La₄CSeS₂ [No. 10] was studied in DFT-PBEsol, where its resistivity at 300 K equals 54.0 μΩ cm.

Within DFT-PBEsol, TiN [P63/mmc] (started as P63/mmc) is found to have a resistivity at 300 K of 17.4 μΩ cm. In experiments on TiN (rock-salt, Fm-3m), the resistivity is 25 μΩ cm.